Calculated properties

With r2SCAN+rVV10, we obtain for Fm-3m Li2S(110) on Cc Cu2GeSe3(010) a work of separation of 1.06 J m⁻², a shortest interatomic distance across the interface of 2.33 Å and an interface dipole of -1.68 eV.